Simulation summary

GaAlAsSb in R3m by PBE => cell volume (hexagonal axes) 320.9 Å³, number of formula units Z 3
Hf3BN2 in #63 by r2SCAN => cell volume (24 atoms) 288.2 Å³
FeCu2Pt2Pd4 in Imm2 by PET-OMat-S (machine-learned potential) => cell volume (Z = 2) 259.2 Å³
LaAl4 in #139 by r2SCAN => cell volume (10 atoms) 212.1 Å³, volume per atom 21.21 Å³
PaPdIn5 in #123 by r2SCAN => cell volume (7 atoms) 164.6 Å³
HfTi2GeO8 in Pmmm by PBEsol => cell volume 128.6 Å³, number of atoms in the cell 12
ScGeTe in #129 by r²SCAN+rVV10 => cell volume 131.7 Å³, number of formula units Z 2
BaAl2Ga2 in #139 by HSE06 => cell volume (10 atoms) 225.0 Å³, volume per atom 22.50 Å³
Ba2Pt in #166 by r2SCAN => cell volume (hexagonal axes, Z = 3) 414.0 Å³, volume per atom 46.00 Å³
TlAlPAs in #160 by PET-OMAD-S (machine-learned potential) => cell volume (hexagonal axes) 299.0 Å³, number of atoms in the cell 12
AgAl2AsSe2 in #119 by r²SCAN+rVV10 => cell volume 285.5 Å³, number of atoms in the cell 12
Y2PtAl6Ge4 in #166 by r2SCAN => cell volume (hexagonal axes, 39 atoms) 777.3 Å³
In3(PO4)2 in #220 by HSE06 => cell volume 1409 Å³, number of atoms in the cell 104
KAgMoCl6 in #163 by r²SCAN+U+rVV10 => cell volume 500.8 Å³, number of formula units Z 2, volume per atom 27.82 Å³
Ag2O in R-3m by SOGGA11 => cell volume (hexagonal axes, 18 atoms) 271.2 Å³, volume per atom 15.07 Å³
cubic ZrN by PBEsol => cell volume 94.47 Å³, number of formula units Z 4, volume per atom 11.81 Å³